According to HSE06 + spin-orbit coupling, electrons in the conduction band of 3R-molybdenum diselenide has a Seebeck coefficient at 600 K (doping 1e+18 per cm³) of -704 μV/K, a Seebeck coefficient at 600 K (doping 1e+19 per cm³) of -506 μV/K, a Seebeck coefficient at 600 K (doping 1e+20 per cm³) of -313 μV/K and a Seebeck coefficient at 600 K (doping 1e+21 per cm³) of -143 μV/K.

At the vdW-DF-cx level, La3AsO6 (space group R-3) (remark: doubtful: it includes the strain energy of another functional's geometry) shows an energy of formation of -2.9 eV per atom.

According to HSE06, a pair made of substitutional nitrogen on the oxygen site and substitutional yttrium on the titanium site (N_O–Y_Ti) in anatase (titanium dioxide) (remark: N_O–Y_Ti(+6) may not be converged; N_O–Y_Ti(+4) has rearranged away from the named sites; N_O–Y_Ti(+4) may not be converged; the host may rearrange around N_O–Y_Ti(+4); the host may rearrange around N_O–Y_Ti(+6)) has a transition level above valence band (+6/+4) of 1.20 eV and a transition level below conduction band (+6/+4) of 2.45 eV.

According to LC-ωPBE, Nb₂Cs₃AsSe₁₁ (space group No. 9) (using the r2SCAN-rVV10 relaxed structure) has a computed band gap of 6.5 eV.

At the PBEsol level, Mg substituting for Sr in scheelite-type SrMoO4 (space group I41/a) (1 in 4) shows a lattice constant a of 5.343 Å, a lattice constant c of 11.71 Å, a mean distance from the doped site to its 8 nearest neighbours of 2.528 Å and a change in volume per atom of -3.200 %.

At the r2SCAN level, Co₄BaGe₆ (space group No. 121) shows a field gradient Vzz (Ba) of 11.9 ×10²¹ V/m², a field gradient's asymmetry (Ba) of 0.00, a quadrupole coupling size (Ba) of 67.6 MHz, a highest NQR line (Ba) of 33.8 MHz, a field gradient Vzz (Co) of 3.55 ×10²¹ V/m² and a field gradient's asymmetry (Co) of 0.70.

According to r2SCAN+rVV10 with HSE06 band edges, P-4m2 CdZnTe2(001) [zincblende (100)] on Fd-3m Ge(100) has a valence offset (film less substrate) of -0.983 eV and a conduction offset (film less substrate) of -0.124 eV.

At the r2SCAN level, SnGaSc₂ (space group No. 11) shows a states at the Fermi level per eV per atom of its element (Sc 3d) of 1.02, a states at the Fermi level per eV per atom of its element (Ga 4s) of 0.009, a states at the Fermi level per eV per atom of its element (Ga 4p) of 0.29, a states at the Fermi level per eV per atom of its element (Sn 5s) of 0.008 and a states at the Fermi level per eV per atom of its element (Sn 5p) of 0.22.

According to r2SCAN with HSE06 band edges, interstitial hydrogen (Hᵢ) in BaSbO₄B (space group No. 62) (growth conditions giving the lowest defect formation energy) has a formation energy with Fermi level in mid gap of 0.59 eV.

According to r2SCAN, Y4GaTeS2 (space group P2/m) has a field gradient Vzz (Ga) of 7.47 ×10²¹ V/m², a field gradient's asymmetry (Ga) of 0.07, a quadrupole coupling size (Ga) of 30.9 MHz, a highest NQR line (Ga) of 15.5 MHz, a field gradient Vzz (Te) of 6.53 ×10²¹ V/m² and a field gradient's asymmetry (Te) of 0.05.

At the r2SCAN level, Al₄V₂Y (space group No. 139) shows a density of 4.242 g/cm³, a mean distance to the nearest neighbour of 2.659 Å, a lattice constant a of 6.720 Å, a lattice constant c of 5.180 Å and a mean distance from the V site to its 10 nearest neighbours of 2.721 Å.

According to r2SCAN, La6IrO12 (space group R-3) has a mean on site force constant (La) of 195 N/m, a mean on site force constant (Ir) of 626 N/m and a mean on site force constant (O) of 142 N/m.